Simulation summary

With DFT (r2SCAN), we obtain for Hf$_{2}$Si (I4/mcm, no. 140) a magnetic moment per atom of 0.0 μ_B/atom.
With r²SCAN+rVV10, we obtain for MoH2F8 (P1) a magnetic moment per atom of 0.0 μ_B/atom.